1. ordered SiTe0.5Se1.5 (Cm): r2SCAN+rVV10 shifted to the HSE06 gap refractive index n at 13° from [100] (λ = 589 nm) 2.33, n(589 nm) at 45° from c 2.53, refractive index along the b axis at 589 nm 2.73
2. CaIn2Te4 (I422): r2SCAN+rVV10 shifted to the HSE06 gap no(589 nm) 3.42, index of refraction for c-polarized light (589 nm) 3.95
3. Cs3 Sc2 Te6 Y1 (C2/m): r2SCAN+rVV10 shifted to the HSE06 gap refractive index in the long-wavelength limit 2.56, high-frequency dielectric constant 6.57, n(589 nm) 2.98, birefringence Δn at long wavelengths 0.148, birefringence Δn at 589 nm 0.357, energy at which direct absorption first reaches 1 per micrometre 2.38 eV
4. Co1 Sb4 Sn1 Ti10 (I422): r²SCAN density of states at the Fermi energy including spin-orbit interaction 0.73 per eV per atom
5. Ruddlesden–Popper Sr3Ti2O7: HSE06, of the electrons alone, at long wavelengths birefringence Δn 0.027, optical refractive index 2.121
6. ordered GeSe1.5S0.5 (Cm): r2SCAN and r2SCAN+rVV10 (remark: signs depend on the cell's orientation) electronic contribution to the electro-optic coefficient r33 -0.75 pm/V, electronic contribution to the electro-optic coefficient r11 0.78 pm/V, electronic contribution to the electro-optic coefficient r42 0.27 pm/V, electronic contribution to the electro-optic coefficient r31 0.20 pm/V, electronic contribution to the electro-optic coefficient r23 0.17 pm/V, electronic contribution to the electro-optic coefficient r51 0.00 pm/V
7. Ca1 Cu4 Pd8 (I4/mmm): r²SCAN Ca 3d contribution to N(EF) in states per eV per Ca atom 0.11, Pd 4d contribution to N(EF) in states per eV per Pd atom 0.78, Cu 3d contribution to N(EF) in states per eV per Cu atom 0.21
8. C16H11Cl4CsO6 (P-1): r2SCAN+rVV10 bulk modulus divided by modulus of rigidity 2.51, longitudinal wave velocity 3.07 km/s, transverse acoustic velocity 1.57 km/s, mean sound velocity vm 1.75 km/s, Debye temperature TD 224 K, κ_min 0.63 W/m-K
9. (C2H6OS)(CHBr3) (Cc): r2SCAN+rVV10 S 3p orbital occupancy per atom 2.7, S 3p-band center vs. VBM (occupied states) -4.35 eV, Br 4p orbital occupancy per atom 5.0, Br 4p-band center vs. VBM (occupied states) -2.33 eV
10. TaW2N3 (P3m1): r²SCAN density of electronic states g(E) within roughly 0.4 eV on either side of the Fermi level 0.593 states/eV per atom
11. As1 Bi1 K2 Rb4 (P-6m2): HSE06 calculated direct gap Eg^dir 0.52 eV, bandgap calculated with spin–orbit coupling (SOC) 0.11 eV, calculated minimum direct band gap with spin-orbit coupling 0.11 eV
12. non-crystalline Te0.64Se0.19Ge0.17: r2SCAN+rVV10 (remark: a learned potential made the glass; its conductivities tend to be high) Cahill-Pohl minimum thermal conductivity at room temperature 0.24 W/m-K, Cahill-Pohl minimum thermal conductivity at high temperature 0.24 W/m-K, longitudinal sound velocity 2.20 km/s, transverse sound velocity 1.20 km/s
13. Bi3 La1 Mg3 (R-3), hole carriers: HSE06+SOC S (300 K, doping 1e+18 cm⁻³) 401 μV/K, S (300 K, doping 1e+19 cm⁻³) 209 μV/K, S (300 K, doping 1e+20 cm⁻³) 61 μV/K
14. SiS2(100) with a TaB2(0001) overlayer: r2SCAN+rVV10 with HSE06 band edges (remark: this method failed a lab check: a barrier's change between two metals on one substrate) φBn 2.34 eV, φBp 1.53 eV
15. Ag2 Y1 (I4/mmm), neutral Y vacancy defect (VY), Y-rich: r²SCAN energy of formation with atoms fixed at their unrelaxed positions 2.87 eV, ΔM_tot 0.0 μB
16. ordered Sr0.5Ca0.5SnO3 (Pmn21), at a temperature of 600 K: r²SCAN median mean free path of heat-carrying phonons 16 nm, median group velocity of heat-carrying phonons 3.4 km/s, median lifetime of heat-carrying phonons 4.3 ps
17. Al1 Mn2 (001) surface (I4/mmm): r²SCAN surface energy 1.93 J m-2
18. Cl6 Cr1 Tl1 Zn1 (P312): r2SCAN+U+rVV10 magnitude of the Cr spin magnetic moment with spin-orbit coupling 2.74 μB
19. Hf4GaAsN2 (P-6m2): r²SCAN Re(ε) at 633 nm 2.1, imaginary relative permittivity (2nk) at 633 nm 19
20. Mn2 Ni1 Zn1 (P4mm): r²SCAN Drude plasma energy ħΩ_p 3.65 eV, r.m.s. Fermi speed 3.66 ×10⁵ m/s, λ × ρ0 14.6 ×10⁻¹⁶ Ω m², minimum plasma frequency 0.84 eV, maximum Drude plasma frequency 4.43 eV, electrical resistivity times electron mean free path (ρ·λ) for transport along the best axis 9.97 ×10⁻¹⁶ Ω m²
21. Ca1 Hf2 O7 Zr1 (C2), ε_biax = +1% in the (001) plane: r2SCAN+rVV10 total energy per atom referenced to zero strain 1.763 meV/atom, average in-plane stress (tensile positive) 1.846 GPa
22. monolayer Sb2Te3 on Ti2CCl2: r2SCAN+rVV10 ideal work of separation (unrelaxed) 0.230 J m-2, out-of-plane spacing between the 2D layer and the electrode 3.57 Å, contact work function 4.65 eV, E_vac(with sheet) − E_vac(without sheet) 0.0421 eV
23. Pd3Au12In (P4/mmm), neutral Pd vacancy (site 2 of 2), 32-atom cell: LDA density of electronic states g(E) within roughly 0.4 eV on either side of the Fermi level 0.309 states/eV per atom
24. Co1 Ga1 Ge1 (110) surface (F-43m), thickness t = 5.9 Å: LDA (remark: doubtful: it includes the strain energy of another functional's geometry) surface energy 1.49 J m-2